Simulation summary

[r2SCAN+rVV10] Ba₂SrAl₂As₄ [No. 12]: Ba rms displacement from equilibrium along a, ⟨u_a²⟩^(1/2), at 298 K = 0.110 Å, root mean square displacement (RMSD) of Ba along the crystallographic b axis at 298 K = 0.109 Å, rms displacement of Ba along c at 298 K = 0.114 Å, Sr rms displacement from equilibrium along a, ⟨u_a²⟩^(1/2), at 298 K = 0.097 Å, root mean square displacement (RMSD) of Sr along the crystallographic b axis at 298 K = 0.092 Å, rms displacement of Sr along c at 298 K = 0.098 Å
[r2SCAN meta-GGA] Mg₂Ir₅B₂P [No. 127]: absorption cross section per particle volume (C_abs/V) for a small sphere immersed in water, 400 to 700 nm = 12 μm²/μm³, absorption cross section per particle volume (C_abs/V) for a small sphere immersed in water, 700 to 1350 nm = 7.2 μm²/μm³